Computed values

## MgCu2Se2 in R-3m
r²SCAN results
unit cell volume (hexagonal axes, 15 atoms): 269.9 Å³

## KNi2As2 in I4/mmm
r²SCAN results
unit-cell volume: 200.9 Å³
number of formula units Z: 2
volume per atom: 20.09 Å³

## In3ZnMg6Ca4 in P1
HSE results
volume of the conventional unit cell: 376.7 Å³
number of atoms in the cell: 14

## Y2IrIn in P4/mmm
r²SCAN+rVV10+SOC results
unit cell volume (Z = 1): 92.43 Å³
volume per atom: 23.11 Å³